{"formula": "monoclinic Al7BN8", "sg": "Cm, monoclinic", "case": "P_i center", "xc": "DD-RSH-CAM", "average phonon energy for electron capture in charge state +2 [meV]": 64}